[r2SCAN+rVV10] C₂₀H₂₂CdN₈O₆ [P1̄, triclinic], (012)-oriented surface, H (out of CH) termination above H (out of CNH), C (out of C₂N), H (out of CH), H, N (out of O₂NH), H, C (out of CH), C, H (out of CH), H, O₂H (out of O₂NH), H, C (out of CH), CN (out of C₂N), CN (out of CNH), CO, C, NH, C (out of CH) and CdC₂H₂, from the bulk band edges: E_vac − E_CBM = 2.90 eV